We ran r2SCAN+rVV10 on monoclinic BaBiSe3 [C2/m] and found that its field gradient Vzz (Ba) is 9.47 ×10²¹ V/m², its field gradient's asymmetry (Ba) is 0.96, its quadrupole coupling size (Ba) is 54.0 MHz, its highest NQR line (Ba) is 30.9 MHz, its field gradient Vzz (Bi) is -35.1 ×10²¹ V/m² and its field gradient's asymmetry (Bi) is 0.10.
When Sm2O2Se [P-3m1] is calculated with DFT-HSE06, the electronic permittivity is 4.97, the refractive index is 2.23, the birefringence is 0.005, the reflectance below the gap is 0.145 and the electronic polarisability is 12.7 Å³ per formula unit.
When orthorhombic ZrRu3O8 [Immm] (with the lattice vectors of TiRu3O8) is calculated with DFT-r2SCAN, the mean distance to the nearest neighbour is 1.927 Å and the mean distance from the Zr site to its 6 nearest neighbours is 2.045 Å.
We ran DFT-HSE06 on tetragonal Rb2GeBr2I2 [I4/mmm] (+2% (001) biaxial strain, out-of-plane dimension fixed) and found that its mean distance to the nearest neighbour is 3.137 Å, its shortest distance from Ge to its first shell of neighbours is 2.823 Å and its longest distance from Ge to its first shell of neighbours is 3.002 Å.
We ran DFT-r2SCAN on monoclinic rubidium tellurate [C2/m] and found that its formation energy is -1.5 eV/atom.
We ran r2SCAN and HSE06 on Sm3MnAlS7 [P63] and found that its highest polar longitudinal frequency is 496 cm-1.
When a substitutional N impurity at the Bi site in half-Heusler LaPdBi (in the growth environment that most promotes this defect) is calculated with r2SCAN+rVV10 with HSE06 band edges, the formation energy with Fermi level at valence band top (charge +1) is 4.23 eV and the formation energy with Fermi level at valence band top (charge 0) is 3.23 eV.
When tetragonal TiCu5Zn2 [I4/mmm] is calculated with DFT-r2SCAN, the colour CIELAB (L*) is 78, the colour CIELAB (a*) is 1, the colour CIELAB (b*) is -5 and the colour CIELAB (C*) is 5.
We ran DFT-r2SCAN on tetragonal Cs2FeF5 [P4/mmm] and found that its formation energy is -2.9 eV/atom.
When monoclinic SbB3O6 [C2] is calculated with DFT-r2SCAN, the elastic constant (C11) is 222 GPa, the elastic constant (C12) is 68.7 GPa, the elastic constant (C13) is 57.9 GPa, the elastic constant (C22) is 56.2 GPa, the elastic constant (C23) is 12.0 GPa and the elastic constant (C33) is 143 GPa.
When orthorhombic Zr4NiPd [Cmmm] is calculated with DFT-r2SCAN, the nearest neighbours (Zr–Ni) is 2.85 Å and the nearest neighbours (Zr–Pd) is 2.85 Å.
When Ca2AgZnF8 [P-1] is calculated with r2SCAN shifted to the HSE06 gap, the refractive index at long wavelengths is 1.56, the electronic permittivity is 2.45, the refractive index at 589 nm is 1.59, the birefringence at long wavelengths is 0.122, the birefringence at 589 nm is 0.143 and the Abbe number is 31.
We ran r2SCAN with HSE06 band edges on interstitial Y in YOF [Pnma] and found that its unpaired electrons (charge +3) is 0.00, its unpaired electrons (charge +2) is 1, its unpaired electrons (charge +1) is 2, its unpaired electrons (charge 0) is 1 and its unpaired electrons (charge -1) is 0.00.
We ran DFT-r2SCAN on triclinic Zr3WMn8 [P1] and found that its field gradient Vzz (W) is 5.96 ×10²¹ V/m² and its field gradient's asymmetry (W) is 0.94.
We ran DFT-r2SCAN on Y4Se7 [P-42m] and found that its states at the Fermi level per eV per atom of its element (Y 4d) is 0.14 and its states at the Fermi level per eV per atom of its element (Se 4p) is 0.090.
When monoclinic Cs2Sn2Se2S [C2/m] is calculated with r2SCAN+rVV10, the field gradient Vzz (Cs) is -7.00 ×10²¹ V/m², the field gradient's asymmetry (Cs) is 0.82, the quadrupole coupling size (Cs) is 0.580 MHz, the highest NQR line (Cs) is 0.115 MHz, the field gradient Vzz (Sn) is -8.17 ×10²¹ V/m² and the field gradient's asymmetry (Sn) is 0.16.
We ran DFT-PBEsol on monoclinic Na2MoO2Se2 [C2/c] and found that its calculated smallest direct gap is 1.536 eV.
We ran r2SCAN+U on monoclinic NaCo(SO4)F·2H2O [P2_1/m] and found that its field gradient Vzz (F) is 6.79 ×10²¹ V/m² and its field gradient's asymmetry (F) is 0.71.
We ran DFT-PBEsol on monoclinic gold(III) phosphate [C2/c] and found that its volume is 14 Å³/atom.
We ran DFT-r2SCAN on Ni at infinite dilution in hexagonal Y5Ge3 [P6_3/mcm] (remark: it replaces Ge) and found that its heat of solution at saturation is 0.66 eV and its change of volume is -3.2 Å³ per solute atom.
When monoclinic AgTi4S8 [C2/m] is calculated with DFT-r2SCAN, the wavelength (dip in reflectance) is 420 nm and the reflectance (dip in reflectance) is 23 %.
When monoclinic LaGa2Al3 [C2/m] is calculated with DFT-r2SCAN, the field gradient Vzz (La) is 2.04 ×10²¹ V/m², the field gradient's asymmetry (La) is 0.73, the quadrupole coupling size (La) is 10.2 MHz and the highest NQR line (La) is 2.05 MHz.
When C8H20BNaO4 [P21212] is calculated with DFT-r2SCAN (remark: signs depend on the cell's orientation), the second-harmonic coefficient (d14) is -0.26 pm/V.
We ran DFT-r2SCAN on Ba2OsBiO6 [R-3] (-1.5% uniaxial strain along [1-100]) (remark: not the ground state; doubtful: the cells may differ in a second way, such as a distortion that only some of them made, so their differences needn't come from the stated change) and found that its lowest optical phonon at the zone centre (negative if imaginary) is 37.23 cm⁻¹.
We ran r2SCAN+rVV10 shifted to the HSE06 gap on monoclinic Cs2KInI4 [P2/m] and found that its refractive index at 589 nm (nearly perpendicular to the ab plane) is 1.95, its refractive index at 589 nm (along b) is 1.97 and its refractive index at 589 nm (at 3° from a) is 1.97.
When rhombohedral scandium(III) fluoride [R-3c] is calculated with DFT-r2SCAN, the highest polar longitudinal frequency is 671 cm-1.
When Sc3IrGa2 [P4/mmm] is calculated with DFT-r2SCAN, the states at the Fermi level is 0.40 per eV per atom.
When orthorhombic LaPS [Pnma] (T = 600 K) is calculated with DFT-r2SCAN, the cubic forces at classical thermal displacements percent of harmonic is 24, the four phonon percent of heat carrying phonons scattering is 7 and the tunnelling percent of conductivity is 8.
We ran DFT-r2SCAN on Hf5TaRu4 [P4/mmm] and found that its plasma frequency is 4.01 eV, its rms Fermi velocity is 5.08 ×10⁵ m/s, its resistivity times mean free path is 16.6 ×10⁻¹⁶ Ω m², its lowest plasma frequency is 2.61 eV, its highest plasma frequency is 4.55 eV and its resistivity times mean free path along best axis is 12.8 ×10⁻¹⁶ Ω m².
When triclinic TeS [P1] is calculated with r2SCAN and r2SCAN+rVV10 (remark: signs depend on the cell's orientation), the ions' part of the Pockels coefficient (r11) is -10.2 pm/V, the ions' part of the Pockels coefficient (r22) is 7.00 pm/V, the ions' part of the Pockels coefficient (r21) is 1.47 pm/V, the ions' part of the Pockels coefficient (r62) is 1.98 pm/V, the ions' part of the Pockels coefficient (r53) is -2.40 pm/V and the ions' part of the Pockels coefficient (r61) is 2.84 pm/V.
We ran HSE06 + spin-orbit coupling on the InP/Mg0.6875Zn0.3125Se heterojunction, strained to InP (110) (remark: this method failed a lab check: barrier for electrons) and found that its electron barrier from the first layer into the second is 0.526 eV.
When monoclinic KHTeOF4 [P2_1] is calculated with DFT-r2SCAN, the quadrupole coupling size (H) is 0.241 MHz, the highest NQR line (H) is 0.187 MHz, the field gradient Vzz (Te) is -57.7 ×10²¹ V/m², the field gradient's asymmetry (Te) is 0.06, the field gradient Vzz (O) is -13.1 ×10²¹ V/m² and the field gradient's asymmetry (O) is 0.92.